DFT results

Nb4Ga2BC [P312] by GGA-PBEsol -> unit-cell volume (Z = 3) 347.3 Å³
Ni6BSn2 [P-62m] by DFT-LDA -> volume of the unit cell 106.4 Å³, number of atoms in the cell 9, volume per atom 11.82 Å³
1T-Sc2CCl2 [P-3m1] by r2SCAN+D3(BJ) -> unit-cell volume 90.01 Å³, number of atoms in the cell 5
CeAg3As2 [P-3m1] by r²SCAN -> conventional cell volume (Z = 1) 123.6 Å³
CdAlSbTe [Cm] by HSE -> unit cell volume 255.8 Å³, number of atoms in the cell 8, volume per atom 31.97 Å³
NdS2 (neodymium disulfide) [P21/c] by MACE-MPA-0 (machine-learned potential) -> volume of the conventional unit cell (Z = 4) 265.5 Å³
KLaTi2O6 [P4/mmm] by MACE-MPA-0 (machine-learned potential) -> cell volume (10 atoms) 122.0 Å³
ZnAl2Se4 (zinc aluminum selenide) [Fmm2] by GGA-PBE -> volume of the unit cell 690.8 Å³, number of atoms in the cell 28, volume per atom 24.67 Å³
PbSi8C [R3m] by r²SCAN -> volume of the conventional unit cell (hexagonal axes, Z = 3) 591.2 Å³
TiNbS [P4/nmm] by rev-vdW-DF2 -> volume of the conventional unit cell (6 atoms) 98.24 Å³
K3TaSeTe3 [R3m] by r²SCAN -> unit cell volume (hexagonal axes, 24 atoms) 914.7 Å³
Y2FeCoGe4 [P1] by GGA-PBEsol -> unit cell volume 414.8 Å³, number of atoms in the cell 24, volume per atom 17.28 Å³